1. Ti-terminated Ti₃SiC₂(0001)/Al₃Sc(111) interface: r2SCAN+rVV10 work of separation 3.60 J/m², work of adhesion (at most twice the metal's surface energy) 3.00 J/m², contact angle 0 degrees, spacing 2.48 Å
2. Im-3m Mo(110) on Fm-3m SrO(100), fit 2: r2SCAN+rVV10 (remark: this method failed a lab check: work of separation) work of separation 1.08 J/m²